Computed values

| Crystal | Symmetry | Functional | Result |
|---|---|---|---|
| Ba1 Ca5 Zn4 | P4/mmm, No. 123 | r²SCAN | cell volume 293.0 Å³; number of formula units Z 1 |
| F6 K1 La1 O1 Ti1 | P2_1, No. 4 | r²SCAN | unit cell volume (20 atoms) 297.0 Å³; volume per atom 14.85 Å³ |
| As1 Cs1 Te2 | P4/mbm, No. 127 | GGA-PBEsol | cell volume V (Z = 2) 294.0 Å³; volume per atom 36.75 Å³ |
| Hf1 Ni5 | Cmmm, No. 65 | HSE06 | cell volume 143.1 Å³; number of formula units Z 2; volume per atom 11.92 Å³ |
| AuCu3-type ScIn3 | Pm-3m, No. 221 | GGA-PBEsol | unit cell volume 88.43 Å³; number of atoms in the cell 4 |
| Zr2AuAg | P4/mmm | r²SCAN | unit-cell volume (Z = 1) 78.62 Å³ |
| Ag5 In1 Sb1 | P4/mmm, No. 123 | BEEF-vdW | unit-cell volume 153.4 Å³; number of atoms in the cell 7 |
| Au4 Mn1 Sn1 | P4/mmm, No. 123 | r²SCAN | volume of the conventional unit cell 110.6 Å³; number of formula units Z 1 |
| InCuS2 | P3m1 | WC | unit cell volume (Z = 1) 76.94 Å³; volume per atom 19.23 Å³ |
| BiAl2Te4 | P4/nnc | r2SCAN+rVV10 | conventional cell volume 934.4 Å³; number of atoms in the cell 28 |
| γ-gallium selenide | R3m, No. 160 | SevenNet-l3i5+D3(BJ) (machine-learned potential) | cell volume (hexagonal axes, 12 atoms) 294.5 Å³ |
| Cd1 Hg1 S2 Se2 Sn1 | C2, No. 5 | GGA-PBEsol | conventional cell volume (14 atoms) 377.2 Å³ |
| NbSiC2 | P-4m2 | optB88-vdW | volume of the conventional unit cell 50.33 Å³; number of formula units Z 1; volume per atom 12.58 Å³ |
| CsCl-type AuLi | Pm-3m, No. 221 | GGA-PBEsol | conventional cell volume 28.62 Å³; number of atoms in the cell 2 |
| Cr1 Hf8 | I4/mmm, No. 139 | GGA-PBEsol | cell volume (Z = 2) 364.7 Å³; volume per atom 20.26 Å³ |
| Nb1 Pt3 | Pmmn, No. 59 | PET-OMAD-S (machine-learned potential) | unit cell volume 122.9 Å³; number of formula units Z 2 |